DFT results

BaCuZnAs2 (I-4m2)
functional: HSE06
remark: doubtful: it includes the strain energy of another functional's geometry
formation energy: -0.66 eV/atom

Mg2Co3O8 (P63mc, hexagonal)
functional: r2SCAN+U
net magnetic moment: 0.23 μB/atom

Ba3Sc4O9 (R-3, rhombohedral), temperature: 300 K
functional: r²SCAN
median free path (heat carriers): 3.6 nm
median speed (heat carriers): 2.4 km/s
median lifetime (heat carriers): 2.7 ps

Au4In3Sb3 (P3m1, trigonal), biaxially strained by -2% in the (0001) plane
functional: r²SCAN
lattice constant a: 4.494 Å
lattice constant c: 13.62 Å
density: 10.44 g/cm³
mean distance to the nearest neighbour: 2.812 Å
shortest distance from Au to its first shell of neighbours: 2.773 Å
longest distance from Au to its first shell of neighbours: 3.053 Å

Cs2PaI2Br4 (C2/m, monoclinic)
functional: r2SCAN+rVV10
quadrupole coupling size (I): 208 MHz
highest NQR line (I): 60.4 MHz
field gradient Vzz (Br): 6.58 ×10²¹ V/m²
field gradient's asymmetry (Br): 0.50
quadrupole coupling size (Br): 49.1 MHz
highest NQR line (Br): 25.6 MHz

MnCo3 (Immm, orthorhombic)
functional: r²SCAN
states at the Fermi level per eV per atom of its element (Mn 3d): 0.25
states at the Fermi level per eV per atom of its element (Co 3d): 0.48

TiAs2O7 (P21/c), at 600 K
functional: r²SCAN
lattice thermal conductivity: 1.7 W/(m K)
isotopically pure lattice thermal conductivity: 1.7 W/(m K)
lattice thermal conductivity in 100 nm grains: 1.6 W/(m K)
lattice thermal diffusivity: 0.65 mm²/s
isochoric heat capacity: 2.70 MJ/(m³ K)
heat capacity weighted anharmonic linewidth percent of frequency: 5.7

Cu2InGaS4 (I-42m, tetragonal)
functional: HSE06
computed smallest direct gap: 1.470 eV
hole mass (harmonic mean over directions): 0.441 m_e